Calculations on Sr3NiIn3 (C2/m) with r2SCAN yield a Sr 4d projected DOS at the Fermi level (states/eV per Sr atom) of 0.43, a Ni 3d projected DOS at the Fermi level (states/eV per Ni atom) of 0.53, an In 5s projected DOS at the Fermi level (states/eV per In atom) of 0.035 and an In 5p projected DOS at the Fermi level (states/eV per In atom) of 0.61.